monoclinic HfO2 (No. 14), complex of Ca substituting for Hf and Ta substituting for Hf by PBE0 (remark: the host may rearrange around Ca_Hf–Ta_Hf(+1); the host may rearrange around Ca_Hf(0)) → binding energy Eb (Ca_Hf (q = 0) + Ta_Hf (q = +1) → (Ca_Hf-Ta_Hf) (q = +1), positive = bound) 0.13 eV
LaGaTiO5 (No. 15), free carriers (electrons) by r²SCAN with spin–orbit coupling → maximum power factor divided by relaxation time at 300 K 20 ×10¹⁰ W/(m K² s), maximum power factor divided by relaxation time at 600 K 41 ×10¹⁰ W/(m K² s), maximum power factor divided by relaxation time at 900 K 50 ×10¹⁰ W/(m K² s)
CaIrGa4 (No. 51) by r2SCAN → DOS at the Fermi level 0.21 per eV per atom
NbPtS2Se2 (No. 6), 2D slab, 3 layers by rVV10 → cleaving energy 0.5 J m-2
Cs2AgInCl6 double perovskite (No. 225) by rVV10 → ΔEf -1.6 eV/atom
MgO, interstitial Ag atom by HSE06 → trap level Et − Ev (−/0) 6.29 eV, trap depth Ec − Et (−/0) 0.25 eV
LaCuSnSe3 (No. 11) by r²SCAN+rVV10 → E(VB) − E(VB−1) 0.05 eV
BaCd2V2O8 (No. 147) by r²SCAN+U → computed band gap 4.1 eV
Mo2Rh4Pt3 (No. 12) by r2SCAN → spectral reflectance R(λ) at 450 nm 70 %, spectral reflectance R(λ) at 550 nm 71 %, spectral reflectance R(λ) at 633 nm 72 %, spectral reflectance R(λ) at 650 nm 72 %
Y2RhAuC (No. 123) by r2SCAN → DOS at the Fermi level 0.27 per eV per atom
AuAg2Te2 (C2/m) by HSE06 → computed band gap 0.0 eV
BaIrO3 (No. 15), Sc substituting for Ba (10-fold site), 1 in 6 by HSE12s → N(E) within ~0.4 eV of EF 0.252 states/eV per atom
SrCa3Pt (C2) by r2SCAN → ΔEf -0.5 eV/atom
Zr3Fe4Ge2Si2 (No. 71) by r2SCAN → ΔEf -0.6 eV/atom
C4H7ClN2Na2O4S (No. 74) by r²SCAN+rVV10 → electron effective mass along [001] 1.1 m_0, effective mass of electrons along the crystallographic a axis 2.5 m_0
ScIrZnGa (F-43m), (331) surface by r2SCAN → surface formation energy 1.1 J m-2